Calculated properties

trigonal PbTiWO6 (P-31c) by DFT (r2SCAN) -> VB1–VB2 splitting 1.14 eV
trigonal SrHgZnF6 (P-31c) by DFT (r2SCAN) -> VB1–VB2 splitting 0.00 eV